Calculated properties

| Formula | Space group | Case | Functional | Adsorption energy of CO by HSE06+D4 [eV] |
|---|---|---|---|---|
| Bi₃O₂S₃ | I4/mmm | (001) facet | the study of adsorption in HSE06+D4 (starting from r²SCAN+rVV10's structures) | -0.17 |